Simulation summary

At the r2SCAN+U+rVV10 level, ordered TiI1.5Br0.5 [Pmn21, orthorhombic] shows an in-plane conduction-band effective mass of 3.1 mₑ, a density-of-states mass of conduction electrons of 4.3 mₑ, an effective density of states in the conduction band at 300 K of 2.2e+20 per cm³, a spacing of the two lowest conduction bands in the spin channel of the CBM of 0.01 eV, a hole effective mass mh* of 7.7 mₑ and a mh* (∥ layers) of 5.2 mₑ. At the DFT-r2SCAN level, intermetallic YV2Al20 [Fd-3m, cubic] shows a shear modulus G of 63.4 GPa, a modulus of elasticity of 157 GPa, a Poisson's ratio of 0.24, a calculated density of 3.25 g/cc, a bulk modulus of elasticity of 101 GPa and an elastic anisotropy index Aᵁ of 0.06. At the r2SCAN+rVV10 level, amorphous C70H30 at 2.146 g/cm³ (remark: a learned potential made the glass; this method failed its lab check; its conductivities tend to be low) shows an Allen–Feldman κ at 100 K of 0.387 W/m·K, an Allen–Feldman κ at 150 K of 0.665 W/m·K, an Allen–Feldman κ at 200 K of 0.926 W/m·K, an Allen–Feldman κ at 250 K of 1.15 W/m·K, an Allen–Feldman κ at 400 K of 1.64 W/m·K and an Allen–Feldman κ at 500 K of 1.83 W/m·K. According to PET-OMat-S (machine-learned potential), the iron gallium germanide Fe3GaGe2 [P6/mmm, hexagonal] has a second-order elastic constant C44 of 55.70 GPa, an isotropic Poisson ratio (VRH) of 0.250, a longitudinal sound speed in the polycrystalline material of 5.589 km/s, a transverse elastic wave velocity in the polycrystal of 3.226 km/s and a Debye temperature from elastic wave velocities of 437.5 K.